Computed values

r²SCAN run on Mg2Pd3Cu2 [C2/m] finished: E above hull = 74 meV/atom, energy of cohesion = 3.77 eV/atom, electronic density of states at the Fermi level N(E_F) = 0.34 per eV per atom, band-structure Sommerfeld coefficient γ_band = 5.67 mJ/(mol K²), theoretical density = 8.13 g/cc
r²SCAN run on Sc6Ge2PTe3 [C2/m] finished: E above hull = 18 meV/atom, energy of cohesion = 4.83 eV/atom, electronic density of states at the Fermi level N(E_F) = 0.24 per eV per atom, band-structure Sommerfeld coefficient γ_band = 6.8 mJ/(mol K²), theoretical density = 5.01 g/cc, formation energy with SOC = -1.319 eV/atom
r²SCAN run on GdPt2Ge2 [P4/nmm] finished: E above hull = 15 meV/atom, energy of cohesion = 5.56 eV/atom, electronic density of states at the Fermi level N(E_F) = 0.48 per eV per atom, band-structure Sommerfeld coefficient γ_band = 5.65 mJ/(mol K²), theoretical density = 12.37 g/cc, formation energy with SOC = -0.918 eV/atom
r²SCAN run on NiPd2Cu2 [C2/m] finished: E above hull = 67 meV/atom, energy of cohesion = 4.16 eV/atom, electronic density of states at the Fermi level N(E_F) = 0.57 per eV per atom, band-structure Sommerfeld coefficient γ_band = 6.70 mJ/(mol K²), theoretical density = 10.34 g/cc
r²SCAN run on NiIrSn4 [P4/mmm] finished: E above hull = 1 meV/atom, energy of cohesion = 4.35 eV/atom, electronic density of states at the Fermi level N(E_F) = 0.29 per eV per atom, band-structure Sommerfeld coefficient γ_band = 4.08 mJ/(mol K²), theoretical density = 9.69 g/cc, formation energy with SOC = -0.208 eV/atom
r²SCAN run on ordered Ba2.5Ca0.5Au2 [C2/m] finished: E above hull = 57 meV/atom, energy of cohesion = 3.21 eV/atom, electronic density of states at the Fermi level N(E_F) = 0.65 per eV per atom, band-structure Sommerfeld coefficient γ_band = 7.70 mJ/(mol K²), theoretical density = 6.03 g/cc, formation energy with SOC = -0.612 eV/atom
r²SCAN run on Sr7Mg [Fm-3m] finished: E above hull = 64 meV/atom, energy of cohesion = 1.74 eV/atom, electronic density of states at the Fermi level N(E_F) = 1.21 per eV per atom, band-structure Sommerfeld coefficient γ_band = 22.80 mJ/(mol K²), theoretical density = 2.55 g/cc
r²SCAN run on CrCo5P [P4/mmm] finished: E above hull = 226 meV/atom, energy of cohesion = 4.37 eV/atom, electronic density of states at the Fermi level N(E_F) = 0.74 per eV per atom, band-structure Sommerfeld coefficient γ_band = 12.18 mJ/(mol K²), theoretical density = 8.14 g/cc
r²SCAN run on GdCu5 [F-43m] finished: E above hull = 26 meV/atom, energy of cohesion = 4.06 eV/atom, electronic density of states at the Fermi level N(E_F) = 0.46 per eV per atom, band-structure Sommerfeld coefficient γ_band = 6.60 mJ/(mol K²), theoretical density = 9.19 g/cc
r²SCAN run on Sr2RhIr3Ge4 [P-4m2] finished: E above hull = 62 meV/atom, energy of cohesion = 5.29 eV/atom, electronic density of states at the Fermi level N(E_F) = 0.44 per eV per atom, band-structure Sommerfeld coefficient γ_band = 10.4 mJ/(mol K²), theoretical density = 10.12 g/cc, formation energy with SOC = -0.684 eV/atom
r²SCAN run on Au13Ga2 [P-1] finished: E above hull = 34 meV/atom, energy of cohesion = 3.37 eV/atom, electronic density of states at the Fermi level N(E_F) = 0.29 per eV per atom, band-structure Sommerfeld coefficient γ_band = 10.2 mJ/(mol K²), theoretical density = 16.65 g/cc, formation energy with SOC = -0.027 eV/atom
r²SCAN run on LaGa6Al [P4/mmm] finished: E above hull = 22 meV/atom, energy of cohesion = 3.41 eV/atom, electronic density of states at the Fermi level N(E_F) = 0.35 per eV per atom, band-structure Sommerfeld coefficient γ_band = 6.56 mJ/(mol K²), theoretical density = 6.07 g/cc
r²SCAN run on Sc2Ni5GaB2 [P4/mbm] finished: E above hull = 53 meV/atom, energy of cohesion = 5.18 eV/atom, electronic density of states at the Fermi level N(E_F) = 0.66 per eV per atom, band-structure Sommerfeld coefficient γ_band = 15.5 mJ/(mol K²), theoretical density = 6.85 g/cc
r²SCAN run on WRu3 [Imm2] finished: E above hull = 40 meV/atom, energy of cohesion = 6.72 eV/atom, electronic density of states at the Fermi level N(E_F) = 0.78 per eV per atom, band-structure Sommerfeld coefficient γ_band = 7.32 mJ/(mol K²), theoretical density = 14.37 g/cc, formation energy with SOC = -0.007 eV/atom
r²SCAN run on MnCo2InC [P4/mmm] finished: E above hull = 140 meV/atom, energy of cohesion = 4.49 eV/atom, electronic density of states at the Fermi level N(E_F) = 0.38 per eV per atom, band-structure Sommerfeld coefficient γ_band = 4.45 mJ/(mol K²), theoretical density = 8.24 g/cc
r²SCAN run on Co3Pt13 [Amm2] finished: E above hull = 88 meV/atom, energy of cohesion = 5.52 eV/atom, electronic density of states at the Fermi level N(E_F) = 0.97 per eV per atom, band-structure Sommerfeld coefficient γ_band = 36.6 mJ/(mol K²), theoretical density = 19.03 g/cc, formation energy with SOC = -0.010 eV/atom
r²SCAN run on SrMgPd2In4 [Amm2] finished: E above hull = 65 meV/atom, energy of cohesion = 3.22 eV/atom, electronic density of states at the Fermi level N(E_F) = 0.28 per eV per atom, band-structure Sommerfeld coefficient γ_band = 5.28 mJ/(mol K²), theoretical density = 7.21 g/cc
r2SCAN+rVV10 run on HgH2F3 [P21/m] finished: E above hull = 34 meV/atom, energy of cohesion = 2.89 eV/atom, electronic density of states at the Fermi level N(E_F) = 0.03 per eV per atom, band-structure Sommerfeld coefficient γ_band = 0.48 mJ/(mol K²), theoretical density = 6.12 g/cc, formation energy with SOC = -1.538 eV/atom
r²SCAN run on ScMoAl2 [Immm] finished: E above hull = 94 meV/atom, energy of cohesion = 4.55 eV/atom, electronic density of states at the Fermi level N(E_F) = 0.30 per eV per atom, band-structure Sommerfeld coefficient γ_band = 2.80 mJ/(mol K²), theoretical density = 4.86 g/cc
r2SCAN+U run on LiTl3Mn2Cl9 [P-3m1] finished: E above hull = 35 meV/atom, electronic density of states at the Fermi level N(E_F) = 0.14 per eV per atom, band-structure Sommerfeld coefficient γ_band = 4.8 mJ/(mol K²), theoretical density = 4.76 g/cc, formation energy with SOC = -1.389 eV/atom
r²SCAN run on CaRh2B2 [Fddd] finished: E above hull = 0.0 meV/atom, energy of cohesion = 5.77 eV/atom, electronic density of states at the Fermi level N(E_F) = 0.16 per eV per atom, band-structure Sommerfeld coefficient γ_band = 1.90 mJ/(mol K²), theoretical density = 6.19 g/cc
r²SCAN run on LaMgCoGa2 [P4/mmm] finished: E above hull = 147 meV/atom, energy of cohesion = 3.57 eV/atom, electronic density of states at the Fermi level N(E_F) = 0.16 per eV per atom, band-structure Sommerfeld coefficient γ_band = 1.95 mJ/(mol K²), theoretical density = 5.99 g/cc
r²SCAN run on FeCoPd2 [Cm] finished: E above hull = 81 meV/atom, energy of cohesion = 4.46 eV/atom, electronic density of states at the Fermi level N(E_F) = 0.50 per eV per atom, band-structure Sommerfeld coefficient γ_band = 4.68 mJ/(mol K²), theoretical density = 10.14 g/cc
r²SCAN run on Zr4Nb2Ga3C3 [C2/c] finished: E above hull = 1 meV/atom, energy of cohesion = 6.37 eV/atom, electronic density of states at the Fermi level N(E_F) = 0.34 per eV per atom, band-structure Sommerfeld coefficient γ_band = 9.6 mJ/(mol K²), theoretical density = 6.89 g/cc
r²SCAN run on Co13Ga3 [Amm2] finished: E above hull = 49 meV/atom, energy of cohesion = 4.39 eV/atom, electronic density of states at the Fermi level N(E_F) = 0.46 per eV per atom, band-structure Sommerfeld coefficient γ_band = 17.4 mJ/(mol K²), theoretical density = 8.92 g/cc
r²SCAN run on CeMg2Ni9 [R-3m] finished: E above hull = 0.0 meV/atom, energy of cohesion = 4.34 eV/atom, electronic density of states at the Fermi level N(E_F) = 0.74 per eV per atom, band-structure Sommerfeld coefficient γ_band = 20.8 mJ/(mol K²), theoretical density = 7.58 g/cc
r²SCAN run on CeAl [Cmcm] finished: E above hull = 13 meV/atom, energy of cohesion = 4.18 eV/atom, electronic density of states at the Fermi level N(E_F) = 0.86 per eV per atom, band-structure Sommerfeld coefficient γ_band = 4.08 mJ/(mol K²), theoretical density = 5.55 g/cc; vs lab value: density = 5.411 g/cm³ (rhombic, X-ray density)
r²SCAN run on YHfPt [P4/nmm] finished: E above hull = 36 meV/atom, energy of cohesion = 6.33 eV/atom, electronic density of states at the Fermi level N(E_F) = 0.95 per eV per atom, band-structure Sommerfeld coefficient γ_band = 6.72 mJ/(mol K²), theoretical density = 10.76 g/cc, formation energy with SOC = -0.947 eV/atom
r²SCAN run on La2Cu3Ag [Fmmm] finished: E above hull = 20 meV/atom, energy of cohesion = 3.94 eV/atom, electronic density of states at the Fermi level N(E_F) = 0.59 per eV per atom, band-structure Sommerfeld coefficient γ_band = 8.34 mJ/(mol K²), theoretical density = 7.31 g/cc
r2SCAN+rVV10 run on Y3BiSb2 [Immm] finished: E above hull = 1 meV/atom, energy of cohesion = 4.84 eV/atom, electronic density of states at the Fermi level N(E_F) = 0.11 per eV per atom, band-structure Sommerfeld coefficient γ_band = 1.62 mJ/(mol K²), theoretical density = 6.62 g/cc, formation energy with SOC = -1.312 eV/atom
r²SCAN run on Ca3Ni3Ga8 [Immm] finished: E above hull = 66 meV/atom, energy of cohesion = 3.54 eV/atom, electronic density of states at the Fermi level N(E_F) = 0.35 per eV per atom, band-structure Sommerfeld coefficient γ_band = 11.6 mJ/(mol K²), theoretical density = 5.80 g/cc
r²SCAN run on Mg4Ru2GeSi [P-6m2] finished: E above hull = 66 meV/atom, energy of cohesion = 3.80 eV/atom, electronic density of states at the Fermi level N(E_F) = 0.55 per eV per atom, band-structure Sommerfeld coefficient γ_band = 10.40 mJ/(mol K²), theoretical density = 4.85 g/cc